We ran DFT-r2SCAN on RuAuZn [P4/nmm] and found that its DOS at the Fermi level (SOC included) is 0.46 per eV per atom. We ran DFT-r2SCAN on NiPt$_{12}$Cu$_{3}$ [P4/mmm, #123] and found that its DOS at the Fermi level (SOC included) is 0.83 per eV per atom and its cohesive energy with SOC is 4.99 eV per atom.